compound & symmetry & method & remark & result \\
\hline
monoclinic ZnNiSi$_{2}$O$_{6}$ & C2/c, #15 & r²SCAN+rVV10 & the magnetic order is undecided & total spin moment per formula unit 2.0 μB \\
CaCuO2 & Pmmn & revTPSS & another spin order may be lower & total magnetic moment 1.00 μB per formula unit \\
monoclinic Cr$_{3}$Te$_{4}$ & - & HSE06 & - & magnetic moment 10.01 μB/formula unit \\
hexagonal AgCu$_{2}$Ga$_{3}$O$_{6}$ & P6$_{3}$/mmc, #194 & HSE06 & - & total magnetic moment per formula unit 0.00 μB \\
orthorhombic KLiO & Cmce, #64 & r2SCAN & - & magnetic moment 0.00 μB/formula unit \\
orthorhombic Ti$_{3}$Fe$_{4}$Si$_{4}$ & Immm, #71 & r2SCAN & - & net moment per formula unit 0.00 μB \\
MoF3 & Pm-3m & r²SCAN+U+rVV10 & - & magnetic moment 0.00 μB per formula unit \\
tetragonal Pu$_{2}$SOCl$_{2}$ & P$\bar{4}$m2, #115 & r2SCAN & another spin order may be lower & magnetic moment 10.00 μB per formula unit \\
rhombohedral VO (vanadium monoxide) & R3m, #160 & r²SCAN+U+rVV10 & - & total spin moment per formula unit 0.00 μB \\
3R-tantalum carbosulfide & - & optB86b-vdW & - & net moment per formula unit 0.00 μB \\
hexagonal PrMgAl & P$\bar{6}$2m, #189 & PBE & 4f moments left out & magnetic moment per formula unit 0.00 μB \\
BaHfTe2 & Cmcm & r2SCAN & the magnetic order is undecided & total spin moment 0.19 μB/formula unit \\
tetragonal LiEuCu$_{2}$F$_{8}$ & I422, #97 & r2SCAN & - & total spin moment per formula unit 8.00 μB \\
Ta2Ni3CuAl2 & Pn-3m & r2SCAN & - & total spin moment per formula unit 0.00 μB \\
tetragonal RbLaVO$_{4}$ & P4/nmm, #129 & PBE+U & - & magnetic moment 0.00 μB per formula unit \\
Mo2IrO6 & P-3m1 & r²SCAN+SOC & not the ground state & total magnetic moment 3.92 μB/formula unit \\
tetragonal Zr$_{2}$NbGe$_{2}$ & P4/mbm, #127 & r²SCAN+rVV10 & - & magnetic moment per formula unit 0.00 μB \\
rhombohedral Pt$_{2}$CuAu & R$\bar{3}$m, #166 & r2SCAN & - & total spin moment per formula unit 0.00 μB \\
monoclinic Hf$_{3}$O$_{4}$ & C2/c, #15 & r2SCAN & - & total magnetic moment 0.00 μB per formula unit \\
Ni6Sn2B & Fm-3m & r²SCAN+rVV10 & - & magnetic moment 0.00 μB/formula unit \\
hexagonal ZrTiWMn$_{3}$ & P6$_{3}$mc, #186 & r2SCAN & - & net moment 0.00 μB/formula unit \\
orthorhombic Te$_{2}$SeO$_{7}$ & Pmn2$_{1}$, #31 & r2SCAN & - & total magnetic moment 0.00 μB/formula unit \\
trigonal MnNiPdO$_{6}$ & P312, #149 & LDA (VWN) & another spin order may be lower & magnetic moment 3.00 μB/formula unit \\
TaMnNiRh5 & Pmmm & LDA & another spin order may be lower & net magnetic moment 3.09 μB per formula unit \\
tetragonal NpS$_{2}$ & P4/nmm, #129 & PBEsol & another spin order may be lower & net magnetic moment 3.51 μB per formula unit \\
orthorhombic V$_{5}$Fe$_{6}$Zn & Immm, #71 & r2SCAN & - & net moment m per formula unit 6.28 Bohr magnetons \\
Cs3AuTe & P4/nmm & PBE & - & net magnetic moment 0.00 μB/formula unit \\
NaBaScWO6 & F-43m & r2SCAN & - & magnetic moment 0.00 μB per formula unit \\
cubic Eu$_{4}$SeS$_{3}$ & Pm$\bar{3}$m, #221 & PW91 & another spin order may be lower & magnetic moment 27.74 μB/formula unit \\
cubic SrMgRhH$_{6}$ & F$\bar{4}$3m, #216 & r2SCAN & - & total magnetic moment 0.00 μB/formula unit \\
orthorhombic CrCl$_{2}$ (chromium(II) chloride) & Pnnm, #58 & r²SCAN-L & in its own antiferromagnetic order & net magnetic moment 0.00 μB per formula unit \\
cubic MoAu$_{7}$ & Fm$\bar{3}$m, #225 & optB88-vdW & doubtful: the run may have ended in a false, metastable or unconverged electronic or spin state & net moment 0.00 μB/formula unit \\